Simulation summary

crystal & space group & functional & cell volume V (hexagonal axes) [Å³] & number of formula units Z & volume per atom [Å³] \\
\hline
rhombohedral AlCu₂Pt & R-3m, No. 166 & PET-OMat-S (machine-learned potential) & 164.1 & 3 & 13.68 \\